{"formula": "Sc4MgON4", "sg": "I4/m", "xc": "r2SCAN", "energy of formation [eV/atom]": -2.28}
{"formula": "Bi2Au2Ba", "sg": "I4/mmm", "xc": "r2SCAN+rVV10", "elastic constant (C11) [GPa]": 76.0, "elastic constant (C12) [GPa]": 63.5, "elastic constant (C13) [GPa]": 55.4, "elastic constant (C33) [GPa]": 78.2, "elastic constant (C44) [GPa]": 15.2, "elastic constant (C66) [GPa]": 31.1}
{"formula": "Hg2AgYF8", "sg": "I422", "xc": "HSE06", "calculated band gap [eV]": 2.52}
{"formula": "Tb2SrS4", "sg": "Pnma", "xc": "r2SCAN", "elastic constant (C44) [GPa]": 41.4, "elastic constant (C55) [GPa]": 25.5, "elastic constant (C66) [GPa]": 31.3}